Simulation summary

Sr3EuZr4O12 in Pm
functional: r2SCAN meta-GGA
net magnetic moment: 0.35 μB per atom

LaCoP in P63/mmc
functional: r2SCAN meta-GGA
net magnetic moment: 0.00 μB per atom